Crystal & Symmetry & Functional & Result \\
\hline
PtIrSr$_2$Ge$_6$ & Amm2, No. 38 & r2SCAN & cell volume V 408.2 Å³; number of formula units Z 2; volume per atom 20.41 Å³ \\
ScLuN$_2$ & R$\bar{3}$m, No. 166 & r2SCAN & cell volume V (hexagonal axes, 12 atoms) 148.0 Å³ \\